## HfZr2Rh2NiAl3 [Cm]
optB88-vdW results
density of states N(E) averaged over approximately E_F ± 0.4 eV: 0.541 states/eV per atom

## TiSn2Pt2Te10 [P3m1]
r2SCAN+rVV10 results
density of states N(E) averaged over approximately E_F ± 0.4 eV: 0.424 states/eV per atom